Calculated properties

compound & functional & remark & additional thickness [Å] & energy per cation relative to the crystalline oxide [eV] \\
\hline
a-SiO2/a-HfO2 interface with Nd–Ti oxide interlayer (cation ratio 75:25) & r2SCAN meta-GGA & a learned potential made the glass & 2.65 & -0.303 \\